Calculated properties

[r2SCAN+rVV10] NbP2Se7 [#55]: volume of the unit cell (Z = 4) = 1054 Å³
[revTPSS] WAs2 [#180]: volume of the unit cell = 142.3 Å³, number of formula units Z = 3
[r2SCAN meta-GGA] Sc4CN3 [#221]: volume of the unit cell = 93.68 Å³, number of atoms in the cell = 8, volume per atom = 11.71 Å³
[AM05] anatase TiO2 [I41/amd]: volume of the unit cell = 136.4 Å³, number of formula units Z = 4
[BEEF-vdW] Zn3GaAlO6 [#160]: volume of the unit cell (hexagonal axes, Z = 3) = 376.2 Å³
[r2SCAN meta-GGA] LiYTeSe [#160]: volume of the unit cell (hexagonal axes, Z = 3) = 312.0 Å³, volume per atom = 26.00 Å³
[MACE-MPA-0 (machine-learned potential)] BaSrNbTiO6 [#129]: volume of the unit cell = 267.8 Å³, number of atoms in the cell = 20
[r2SCAN meta-GGA] LiTbAl6 [Fm-3m]: volume of the unit cell (32 atoms) = 575.7 Å³
[r2SCAN meta-GGA] Mn2AlSi [#139]: volume of the unit cell (8 atoms) = 103.0 Å³
[GFN1-xTB (tight binding)] AgI3 [#166]: volume of the unit cell (hexagonal axes, Z = 3) = 459.8 Å³, volume per atom = 38.31 Å³
[r2SCAN+U] Ti5V(PO4)6 [P1]: volume of the unit cell = 441.0 Å³, number of atoms in the cell = 36
[PBEsol+D3] Mg2Ga [#194]: volume of the unit cell = 117.1 Å³, number of atoms in the cell = 6
[r2SCAN meta-GGA] orthorhombic perovskite ScAlO3: volume of the unit cell (Z = 4) = 185.6 Å³
[rev-vdW-DF2] CdZnSSe [#187]: volume of the unit cell (8 atoms) = 209.6 Å³
[r2SCAN+rVV10] Ag22Cu8TiTa8MoTe36Se4 [#81]: volume of the unit cell (Z = 1) = 2369 Å³, volume per atom = 29.61 Å³
[HSE06 hybrid DFT] KGaSbH [Pmn21]: volume of the unit cell (8 atoms) = 206.9 Å³
[r2SCAN meta-GGA] Sn3PbO8 [#6]: volume of the unit cell = 144.6 Å³, number of formula units Z = 1
[r2SCAN+rVV10] C13HF9N2 [#2]: volume of the unit cell = 554.5 Å³, number of formula units Z = 2
[DFT-LDA] Ti3InN [#221]: volume of the unit cell (Z = 1) = 69.62 Å³
[r2SCAN+rVV10] NiSi2 [#58]: volume of the unit cell (6 atoms) = 80.27 Å³
[SevenNet-0+D3(BJ) (machine-learned potential)] KSnFI2 [#11] (remark: doubtful: it relaxed to a cell whose proportions differ from the given one's by over 8%): volume of the unit cell = 318.6 Å³, number of atoms in the cell = 10
[r2SCAN meta-GGA] UReCN [Pnma]: volume of the unit cell (Z = 4) = 196.3 Å³, volume per atom = 12.27 Å³
[r2SCAN meta-GGA] ZrPtPd4 [#216]: volume of the unit cell (24 atoms) = 388.1 Å³
[GFN1-xTB (tight binding)] SnGe2Si21 [#35]: volume of the unit cell (Z = 2) = 1134 Å³
[HSE06 hybrid DFT] beta-Ga2Se3: volume of the unit cell = 509.8 Å³, number of formula units Z = 4
[r2SCAN meta-GGA] La2CoGe2 [#12]: volume of the unit cell = 464.2 Å³, number of atoms in the cell = 20
[DFT (PBE)] ordered Ta0.5Nb0.5N [#5]: volume of the unit cell (24 atoms) = 277.1 Å³
[PET-OMat-S (machine-learned potential)] Mg2CdZn3O6 [#47]: volume of the unit cell (12 atoms) = 128.3 Å³
[r2SCAN meta-GGA] Pb3Be2S5 [#12]: volume of the unit cell = 452.0 Å³, number of atoms in the cell = 20, volume per atom = 22.60 Å³
[rev-vdW-DF2] Rb2WCl6 [Fm-3m]: volume of the unit cell (36 atoms) = 947.7 Å³
[PET-OMAD-S (machine-learned potential)] Zr4PdAg [#97]: volume of the unit cell (Z = 2) = 240.5 Å³
[r2SCAN meta-GGA] NaLi3MoO5 [P-1]: volume of the unit cell (20 atoms) = 194.0 Å³